Computed values

Within DFT-r2SCAN, Zr2Ga (space group I4/mcm) is found to have a volume of the conventional unit cell of 243.8 Å³, a number of atoms in the cell of 12 and a volume per atom of 20.32 Å³.

Within r2SCAN+rVV10, SiTeS (space group C2/m) is found to have a volume of the conventional unit cell of 358.2 Å³, a number of atoms in the cell of 12 and a volume per atom of 29.85 Å³.

Within DFT-PBEsol, cubic Fe1 Mn3 (space group Pm-3m) is found to have a volume of the conventional unit cell (4 atoms) of 40.89 Å³.

LiRh2O4 (space group P2/m) was studied in r2SCANh, where its volume of the conventional unit cell (Z = 1) equals 75.67 Å³ and its volume per atom equals 10.81 Å³.

Within DFT-PBE, rhombohedral K1 O3 Pd2 (space group R-3m) is found to have a volume of the conventional unit cell (hexagonal axes) of 623.4 Å³, a number of atoms in the cell of 36 and a volume per atom of 17.32 Å³.

Within DFT-PBEsol, cubic Fe1 Ta3 (space group Pm-3n) is found to have a volume of the conventional unit cell of 126.8 Å³ and a number of formula units Z of 2.

tetragonal Ge6 La1 Rh4 (space group I-42m) was studied in DFT-r2SCAN, where its volume of the conventional unit cell equals 393.8 Å³, its number of atoms in the cell equals 22 and its volume per atom equals 17.90 Å³.

tetragonal La1 O1 Sb1 Se2 (space group P4/nmm) was studied in DFT-PBE, where its volume of the conventional unit cell equals 247.1 Å³, its number of formula units Z equals 2 and its volume per atom equals 24.71 Å³.

tetragonal B2 Ba1 Ir5 Ta1 (space group P4/mmm) was studied in DFT-PBE, where its volume of the conventional unit cell equals 150.5 Å³ and its number of formula units Z equals 1.

monoclinic Cr1 Mo2 N6 Ta3 (space group C2/m) was studied in PET-OMat-S (machine-learned potential), where its volume of the conventional unit cell equals 244.9 Å³ and its number of formula units Z equals 2.

monoclinic Sb1 Sc1 Se2 Te1 (space group Cm) was studied in rVV10, where its volume of the conventional unit cell equals 575.0 Å³ and its number of atoms in the cell equals 20.

Within DFT-r2SCAN, ScAgAl3 (space group Cmmm) is found to have a volume of the conventional unit cell of 349.2 Å³ and a number of atoms in the cell of 20.

Within DFT-PBEsol, monoclinic ZrGe2 (zirconium digermanide) (space group P21/m) is found to have a volume of the conventional unit cell of 106.5 Å³, a number of atoms in the cell of 6 and a volume per atom of 17.75 Å³.

Within r2SCAN+U, trigonal Cr4 O5 S1 (space group P321) is found to have a volume of the conventional unit cell of 322.2 Å³ and a number of atoms in the cell of 30.

Within Stillinger-Weber (force field), rhombohedral Cd1 Hg1 Se1 Te1 (space group R3m) is found to have a volume of the conventional unit cell (hexagonal axes) of 368.1 Å³ and a number of formula units Z of 3.

Within DFT-r2SCAN, Rh3PbSn2 (space group P-62m) is found to have a volume of the conventional unit cell of 119.5 Å³ and a number of formula units Z of 1.